B2 Mg3 O8 Pd1 (C2/m, No. 12) by r²SCAN => S<sub>vib</sub> at 50 K 4 J/(mol K), S<sub>vib</sub> at 100 K 27 J/(mol K), S<sub>vib</sub> at 200 K 102 J/(mol K), S<sub>vib</sub> at 298 K 181 J/(mol K), S<sub>vib</sub> at 600 K 367 J/(mol K), S<sub>vib</sub> at 1000 K 528 J/(mol K)
Pd3 Sb1 Te1 (Pmc2<sub>1</sub>, No. 26) by r²SCAN => hull distance 88 meV per atom, E<sub>coh</sub> 3.75 eV per atom, D(E<sub>F</sub>) 0.57 per eV per atom, unenhanced Sommerfeld coefficient γ 6.70 mJ/(mol K²), density ρ 8.81 g cm⁻³, formation energy E<sub>f</sub> calculated with spin–orbit coupling (SOC) -0.322 eV per atom
Sc4Cd3Al (P4/mmm) by r²SCAN => hull distance 4 meV per atom, E<sub>coh</sub> 3.22 eV per atom, D(E<sub>F</sub>) 0.76 per eV per atom, unenhanced Sommerfeld coefficient γ 14.32 mJ/(mol K²), density ρ 5.33 g cm⁻³
Ba1 Co2 Ga2 Sn4 Sr1 (Amm2, No. 38) by PBEsol+DMFT => Sommerfeld coefficient γ 21.43 mJ/(mol K²)
Bi1 La3 N1 Te1 (P2<sub>1</sub>/m, No. 11) by r2SCAN+rVV10 => hull distance 111 meV per atom, E<sub>coh</sub> 5.27 eV per atom, D(E<sub>F</sub>) 0.48 per eV per atom, unenhanced Sommerfeld coefficient γ 6.78 mJ/(mol K²), density ρ 6.33 g cm⁻³, formation energy E<sub>f</sub> calculated with spin–orbit coupling (SOC) -1.510 eV per atom
CaPd6Ag5 (Immm) by r²SCAN => hull distance 42 meV per atom, E<sub>coh</sub> 3.62 eV per atom, D(E<sub>F</sub>) 0.36 per eV per atom, unenhanced Sommerfeld coefficient γ 10.2 mJ/(mol K²), density ρ 10.16 g cm⁻³
In1 Pu3 Rb3 S8 (R-3m, No. 166) by r2SCAN+rVV10 => hull distance 34 meV per atom, E<sub>coh</sub> 4.42 eV per atom, D(E<sub>F</sub>) 0.55 per eV per atom, unenhanced Sommerfeld coefficient γ 19.5 mJ/(mol K²), density ρ 5.20 g cm⁻³, formation energy E<sub>f</sub> calculated with spin–orbit coupling (SOC) -1.691 eV per atom
Sc8MgC4 (C2/m) by r²SCAN => hull distance 35 meV per atom, E<sub>coh</sub> 5.46 eV per atom, D(E<sub>F</sub>) 0.58 per eV per atom, unenhanced Sommerfeld coefficient γ 17.9 mJ/(mol K²), density ρ 3.11 g cm⁻³
Co1 O6 Pt2 (P-31m, No. 162) by r2SCAN+U => constant-volume heat capacity (Cv, 50 K) 21.6 J/(mol K), constant-volume heat capacity (Cv, 100 K) 61.2 J/(mol K), constant-volume heat capacity (Cv, 200 K) 126.0 J/(mol K), constant-volume heat capacity (Cv, 298 K) 165.6 J/(mol K), constant-volume heat capacity (Cv, 600 K) 206.1 J/(mol K), constant-volume heat capacity (Cv, 1000 K) 217.8 J/(mol K)
Sc6Zr2N7 (Fm-3m), element: Zr by r2SCAN, harmonic, at constant volume => constant-volume heat capacity at 298 K (r2SCAN, harmonic approximation) 290 J/(mol K)
Au4 In1 Sc2 Y1 (R-3m, No. 166) by r²SCAN => hull distance 96 meV per atom, E<sub>coh</sub> 4.31 eV per atom, D(E<sub>F</sub>) 0.46 per eV per atom, unenhanced Sommerfeld coefficient γ 8.64 mJ/(mol K²), density ρ 10.97 g cm⁻³, formation energy E<sub>f</sub> calculated with spin–orbit coupling (SOC) -0.796 eV per atom
KHC3O2 (P21/c) by r²SCAN => S<sub>vib</sub> at 50 K 13.3 J/(mol K), S<sub>vib</sub> at 100 K 38.5 J/(mol K), S<sub>vib</sub> at 200 K 81.2 J/(mol K), S<sub>vib</sub> at 298 K 114.8 J/(mol K), S<sub>vib</sub> at 600 K 193.2 J/(mol K), S<sub>vib</sub> at 1000 K 265.3 J/(mol K)
Ce2 Pd21 Si6 (Fm-3m, No. 225) by r²SCAN => hull distance 0.0 meV per atom, E<sub>coh</sub> 4.93 eV per atom, D(E<sub>F</sub>) 0.56 per eV per atom, unenhanced Sommerfeld coefficient γ 38.3 mJ/(mol K²), density ρ 9.82 g cm⁻³
Bi3 La8 Sb3 (C2, No. 5) by r2SCAN+rVV10 => hull distance 13 meV per atom, E<sub>coh</sub> 4.79 eV per atom, D(E<sub>F</sub>) 1.03 per eV per atom, unenhanced Sommerfeld coefficient γ 34.0 mJ/(mol K²), density ρ 7.50 g cm⁻³, formation energy E<sub>f</sub> calculated with spin–orbit coupling (SOC) -1.224 eV per atom
Ag8 La3 Zn3 (C2/m, No. 12) by r²SCAN => hull distance 25 meV per atom, E<sub>coh</sub> 3.06 eV per atom, D(E<sub>F</sub>) 0.56 per eV per atom, unenhanced Sommerfeld coefficient γ 18.6 mJ/(mol K²), density ρ 8.26 g cm⁻³
WC-type NbN by GGA-PBEsol => frequency of the lowest Γ-point optical mode (negative values denote imaginary frequencies) 526.4 cm⁻¹, mean coefficient of linear thermal expansion at T = 300 K 4.179 ppm/°C, linear thermal expansion coefficient perpendicular to the c axis at 300 K 4.393 ppm/°C, c-axis coefficient of thermal expansion (CTE) at 300 K 3.750 ppm/°C, Grüneisen constant γ at 300 K 1.490, heat capacity at constant pressure (300 K) 36.64 J/(mol K) [measured: NbN (fcc, Fm-3m): linear thermal expansion coefficient = 10.1 10⁻⁶/K; NbN (phase not stated): heat capacity = 38.99 J/(mol K) (298.15 K)]
La2 Mo1 O6 (P2<sub>1</sub>/c, No. 14) by r²SCAN => constant-volume heat capacity (Cv, 50 K) 39.6 J/(mol K), constant-volume heat capacity (Cv, 100 K) 84.6 J/(mol K), constant-volume heat capacity (Cv, 200 K) 145.8 J/(mol K), constant-volume heat capacity (Cv, 298 K) 178.2 J/(mol K), constant-volume heat capacity (Cv, 600 K) 210.6 J/(mol K), constant-volume heat capacity (Cv, 1000 K) 218.7 J/(mol K)
Rb3Li2CuF9 (P-3m1) by r²SCAN => hull distance 27 meV per atom, E<sub>coh</sub> 3.68 eV per atom, D(E<sub>F</sub>) 0.68 per eV per atom, unenhanced Sommerfeld coefficient γ 24.0 mJ/(mol K²), density ρ 3.93 g cm⁻³
Bi2 Cr1 S4 (C2/m, No. 12) by r²SCAN => hull distance 84 meV per atom, E<sub>coh</sub> 3.39 eV per atom, D(E<sub>F</sub>) 0.08 per eV per atom, unenhanced Sommerfeld coefficient γ 1.26 mJ/(mol K²), density ρ 6.04 g cm⁻³, formation energy E<sub>f</sub> calculated with spin–orbit coupling (SOC) -0.469 eV per atom
Ga4 Nb1 V2 (I4/mmm, No. 139) by r²SCAN => hull distance 0.0 meV per atom, E<sub>coh</sub> 4.22 eV per atom, D(E<sub>F</sub>) 0.43 per eV per atom, unenhanced Sommerfeld coefficient γ 7.07 mJ/(mol K²), density ρ 7.50 g cm⁻³
GeO2 (Pbcn), element: Ge by harmonic phonons in HSE06 (as a correction to r2SCAN's) => ω<sub>upper</sub>/ω<sub>lower</sub> of the lowest phonon gap (HSE06, 1 if none) 1, E<sub>ZPE</sub> from HSE06 phonons 85.5 meV per atom, vibrational entropy at 298 K (HSE06) 39.3 J/(mol K), HSE06 harmonic constant-volume heat capacity C<sub>V</sub> at 298 K 50.1 J/(mol K), Ge phonon band center from HSE06 289 cm⁻¹, average Ge force constant calculated with the HSE06 hybrid functional 440 N/m [measured: GeO2 (phase not stated): heat capacity = 50 J/(mol K); GeO2 (tetragonal, P42/mnm): standard entropy = 39.71 J/(mol K) (298 K)]
Pd9 V2 Zr1 (R-3m, No. 166) by r²SCAN => hull distance 5 meV per atom, E<sub>coh</sub> 4.79 eV per atom, D(E<sub>F</sub>) 0.56 per eV per atom, unenhanced Sommerfeld coefficient γ 16.0 mJ/(mol K²), density ρ 10.55 g cm⁻³
In3Ga2Bi2 (C2/m) by r2SCAN+rVV10 => hull distance 86 meV per atom, E<sub>coh</sub> 2.66 eV per atom, D(E<sub>F</sub>) 0.41 per eV per atom, unenhanced Sommerfeld coefficient γ 6.79 mJ/(mol K²), density ρ 7.79 g cm⁻³, formation energy E<sub>f</sub> calculated with spin–orbit coupling (SOC) 0.068 eV per atom
Ni5 Se2 Si1 (I4/mmm, No. 139), 2D form, 2 ML by PBEsol+DMFT => Sommerfeld coefficient γ 11.520 mJ/(mol K²)